DFT results

r²SCAN gives AlTa6C3S6 (C2/m) a volume of the conventional unit cell (Z = 2) of 487.7 Å³.
r²SCAN predicts that hP12-tungsten diboride (P6<sub>3</sub>/mmc) has a volume of the conventional unit cell (12 atoms) of 109.6 Å³.
HSE gives RuCu<sub>4</sub>Au<sub>4</sub> (I4/mmm) a volume of the conventional unit cell (18 atoms) of 269.2 Å³.
r2SCAN+U gives NaV6O11 (Cmc21) a volume of the conventional unit cell of 753.8 Å³, a number of formula units Z of 4 and a volume per atom of 10.47 Å³.
GGA-PBEsol predicts that Ga<sub>7</sub>P<sub>2</sub>As<sub>4</sub>Sb (R3m) has a volume of the conventional unit cell (hexagonal axes, 42 atoms) of 954.1 Å³.
r2SCAN+rVV10 gives Sr<sub>2</sub>Eu<sub>2</sub>In<sub>2</sub>N (I4<sub>1</sub>/amd) a volume of the conventional unit cell (28 atoms) of 780.4 Å³ and a volume per atom of 27.87 Å³.
rev-vdW-DF2 gives TaNbPt<sub>4</sub>Al<sub>6</sub> (I4/mmm) a volume of the conventional unit cell (24 atoms) of 370.6 Å³.
SevenNet-0 (machine-learned potential) gives NiPdGe (P4/nmm) a volume of the conventional unit cell of 83.29 Å³, a number of formula units Z of 2 and a volume per atom of 13.88 Å³.
r2SCAN+SOC predicts that AgIn<sub>5</sub> (P-62m) has a volume of the conventional unit cell of 146.9 Å³ and a number of atoms in the cell of 6.
GGA-PBEsol gives Sr<sub>2</sub>ScAg<sub>3</sub> (P4/mmm) a volume of the conventional unit cell (Z = 1) of 148.8 Å³.
MACE-MPA-0 (machine-learned potential) gives Ba4S3O (P-43m) a volume of the conventional unit cell (Z = 1) of 312.9 Å³.
r²SCAN gives layered perovskite Sr<sub>2</sub>VO<sub>4</sub> a volume of the conventional unit cell of 183.8 Å³ and a number of formula units Z of 2.